First-principles data

Formula & Symmetry & Case & Functional & Remark & Result & experiment \\
\hline
YRuIn & P-62m & - & r2SCAN meta-GGA & - & Y 4d partial density of states at the Fermi level per eV per Y atom 0.59; Ru 4d partial density of states at the Fermi level per eV per Ru atom 1.08; In 5s partial density of states at the Fermi level per eV per In atom 0.097; In 5p partial density of states at the Fermi level per eV per In atom 0.55 & - \\
AgGe2AsS6 & C2/c & - & r2SCAN meta-GGA & - & energy above the hull (EAH) 88 meV/atom; cohesive energy (E_coh) 3.35 eV per atom; crystal density 3.86 g/cc & - \\
In2BAs2Sb & Imm2 & - & GGA-PBEsol & - & lowest zone-center optical phonon frequency (negative if imaginary) 48.81 cm-1 & - \\
La3Au3Bi4 & I-43d & (100) facet, top layer LaAu, then 2 Bi and, on the other side, top layer 2 Bi, then La2Au2 & r²SCAN+rVV10 & - & mean specific surface energy 1.14 J m-2; tensile surface stress averaged over both faces and all in-plane directions 0.5 N/m & - \\
SnGeS3 & P21/c & germanium self-interstitial (Ge_i) & r²SCAN+rVV10 with HSE06 band edges & further charges may be stable & zero-phonon energy for electron capture at a centre of charge +1 1.21 eV; Franck–Condon relaxation energy on electron trapping by the +1 charge state 0.71 eV; PL band maximum ħω_max for radiative capture of a CBM electron in charge state +1 0.50 eV; spectral width of the emission at T = 300 K (e⁻ capture, initial q = +1) 0.46 eV & - \\
BaCuMnSe3 & P21/m & - & HSE06 hybrid DFT & - & calculated single-spin-channel band gap 1.86 eV & - \\
ε-titanium monoxide & - & - & r2SCAN meta-GGA & - & crystal density 5.17 g/cc; decomposition energy (negative if stable) -70 meV/atom; cohesive energy (E_coh) 6.57 eV per atom; D(E_F) 0.09 per eV per atom & TiO (phase not stated): density 4.95 g/cm³ (cubic), cohesive energy 1238.8 kJ/mol (enthalpy of atomisation at 298.15 K) \\
NpBr3 & Cmcm & - & r²SCAN+rVV10 & - & largest local spin moment inside an integration sphere 3.77 Bohr magnetons & - \\
RuCo2 & Immm & - & PBEsol+DMFT & - & largest long-lived d-shell local moment in the paramagnetic state 0.325 Bohr magnetons; largest unscreened (instantaneous) d-shell local moment 1.559 Bohr magnetons; quasiparticle mass enhancement factor m*/m_b 1.567 & - \\
BaMg2BiSb & P3m1 & 300 K & r²SCAN+rVV10 & - & lattice thermal conductivity κ_L of an individual 100 nm crystallite along the a axis 3.6 W/(m K); lattice contribution to the thermal conductivity along b within one grain of size 100 nm 3.6 W/(m K); lattice thermal conductivity along the c axis within a single 100 nm grain 2.7 W/(m K) & - \\
Cd2SSe & P-4m2 & - & WC & - & calculated smallest valence-to-conduction band gap at the same k-point 0.600 eV & - \\
Sr2SiO4 & Fddd & (001) surface, 12.9 Å film & HSE06 hybrid DFT & - & E_vac − E_CBM 1.83 eV & - \\
BaLa2TiN4 & Cmcm & - & r2SCAN meta-GGA & - & calculated E_g (direct) 1.45 eV & - \\
TaVRu & I4mm & - & r2SCAN meta-GGA & - & bandgap calculated with spin–orbit coupling (SOC) 0.00 eV & - \\
Ca3Bi2 (calcium bismuthide) & P-3m1 & - & r²SCAN and r²SCAN+rVV10 & - & highest infrared-active longitudinal optical mode frequency 196 cm-1 & - \\
Sc5Sn2Ge2 & Cmce & - & r2SCAN meta-GGA & - & formation enthalpy -0.83 eV per atom & - \\
TiTaFeCo & F-43m & neutral vacancy on the tantalum sublattice (VTa), relative to the pure elements, supercell of 32 atoms & r²SCAN+rVV10 & doubtful: it includes the strain energy of another functional's geometry & defect formation energy 3.37 eV & - \\
In3AlSbAs3 & Pmm2 & in the In3AlSbP3 lattice & HSE12+SOC & - & calculated E_gap 1.23 eV & - \\
Ba2ScPt4Sn3 & P-4m2 & - & r2SCAN meta-GGA & - & Im ε_inter at ħω = 0.5 eV 59; Im ε_inter at ħω = 0.75 eV 44; Im ε_inter at ħω = 1 eV 28; Im ε_inter at ħω = 1.25 eV 22; Im ε_inter at ħω = 1.5 eV 20; Im ε_inter at ħω = 2 eV 9.6 & - \\
LuRhF6 & Fm-3m & - & r2SCAN meta-GGA & - & Lu 5d orbital occupancy per atom 1.0; band center ε_5d − E_VBM of occupied Lu states -4.77 eV; Lu 4f orbital occupancy per atom 14; band center ε_4f − E_VBM of occupied Lu states -2.50 eV; Rh 4d orbital occupancy per atom 7.0; band center ε_4d − E_VBM of occupied Rh states -1.77 eV & - \\
Sr2Sn & Pnma & - & r2SCAN meta-GGA & - & mean atoms-in-molecules (AIM) charge on Sr 1.28 e; mean atoms-in-molecules (AIM) charge on Sn -2.56 e & - \\
IrNiGeSi & Pmn21 & - & SCAN & - & N(E) within ~0.2 eV of E_F 0.165 states/eV per atom & - \\
GeSi3C6 & Cm & under 5 GPa pressure & PET-OMAD-S (machine-learned potential) & - & lowest zone-center optical phonon frequency (negative if imaginary) 130.3 cm-1 & - \\
In3AlO6 & R-3 & vacancy on the indium sublattice (VIn) & r²SCAN with HSE06 band edges & - & zero-phonon energy for electron capture at a centre of charge -2 1.17 eV; Franck–Condon relaxation energy on electron trapping by the -2 charge state 1.06 eV; ⟨ħω⟩ (e⁻ capture, initial q = -2) 57 meV; lower bound on the electron–phonon coupling strength (Huang–Rhys S) for electron capture at defect charge -2 18.7; classical electron capture barrier ΔE_b (initial charge -2) 0.00 eV & - \\